DFT results

Pd-Au-Hg compound Pd2AuHg (No. 225) by LDA => unit cell volume (16 atoms) 256.4 Å³
Sb2Sn4Te (No. 166) by r²SCAN => unit cell volume (hexagonal axes) 638.8 Å³, number of formula units Z 3, volume per atom 30.42 Å³
Mn-Ni-Al compound MnNi2Al (No. 225) by PET-OMat-S (machine-learned potential) => unit cell volume 192.7 Å³, number of atoms in the cell 16, volume per atom 12.04 Å³
LiHfIrSi (lithium hafnium iridium silicide) (No. 216) by PET-MAD-S 1.6+D3(BJ) (machine-learned potential) => unit cell volume (Z = 4) 229.8 Å³, volume per atom 14.36 Å³
Cs2PdSn2Te9Tl2 (No. 69) by r2SCAN+rVV10 => unit cell volume 2256 Å³, number of formula units Z 4
lithium monosilicide (No. 227) by SevenNet-l3i5 (machine-learned potential) => unit cell volume (Z = 8) 242.8 Å³
LaLi3Al2 (P6/mmm) by HSE06 => unit cell volume 126.5 Å³, number of formula units Z 1
Mg-Mn-Pt compound MgMnPt2 (No. 65) by PBEsol (remark: doubtful: it relaxed to a cell whose proportions differ from the given one's by over 8%) => unit cell volume (Z = 2) 119.2 Å³
Pb4CdS5 (lead cadmium sulfide) (No. 87) by TM => unit cell volume (Z = 2) 499.6 Å³
Bi2GeTe4 (No. 166) by LDA => unit cell volume (hexagonal axes) 649.8 Å³, number of atoms in the cell 21
Nb-Ru-Mo compound NbRuMo2 (No. 123) by r2SCAN+rVV10 => unit cell volume (Z = 1) 62.67 Å³
VS2 (P-3m1) by PBE+D3(BJ) => unit cell volume (Z = 1) 47.91 Å³, volume per atom 15.97 Å³
AmWO4 (C2/c) by r2SCAN+U => unit cell volume 312.7 Å³, number of formula units Z 4, volume per atom 13.03 Å³
C2CrN4Nb4V (No. 8) by PBEsol => unit cell volume (Z = 2) 241.0 Å³
V-Nb-Sn compound VNb5Sn2 (No. 115) by MACE-MPA-0 (machine-learned potential) => unit cell volume 148.8 Å³, number of atoms in the cell 8, volume per atom 18.60 Å³
O4SiSn (No. 65) by r²SCAN => unit cell volume 118.2 Å³, number of formula units Z 2, volume per atom 9.849 Å³
GeSbZn (No. 164) by LDA => unit cell volume 151.6 Å³, number of atoms in the cell 6
Ni-Pt-Cu compound Ni3PtCu3 (No. 160) by EAM (force field) => unit cell volume (hexagonal axes, 21 atoms) 247.4 Å³
Ba5SnTa36O96 (C2) by r²SCAN => unit cell volume (276 atoms) 3627 Å³, volume per atom 13.14 Å³
alpha-chromium tetrafluoride by r²SCAN => unit cell volume 255.4 Å³, number of formula units Z 4, volume per atom 12.77 Å³
HI3O9Sr (No. 14) by r2SCAN0 => unit cell volume (Z = 4) 828.8 Å³, volume per atom 14.80 Å³
YTa2Fe9 (R-3m) by r²SCAN => unit cell volume (hexagonal axes, Z = 3) 499.0 Å³
AtSSr (No. 12) by r2SCAN+rVV10 => unit cell volume 441.8 Å³, number of formula units Z 4, volume per atom 36.82 Å³
BeSeTeZn (No. 1) by MACE-MPA-0 (machine-learned potential) => unit cell volume 279.1 Å³, number of atoms in the cell 12